{"formula": "C7H12AgNO3S", "sg": "C2", "xc": "r2SCAN+rVV10", "m_e* [m_e]": 2.70}
{"formula": "Hf2Se3S", "sg": "P-3m1", "xc": "r2SCAN+rVV10", "m_e* [m_e]": 0.63}
{"formula": "MgCdSeTe", "sg": "Cc", "xc": "GGA-PBEsol", "m_e* [m_e]": 0.13}
{"formula": "C10H2F4", "sg": "P21/c", "xc": "r2SCAN+rVV10", "m_e* [m_e]": 4.10}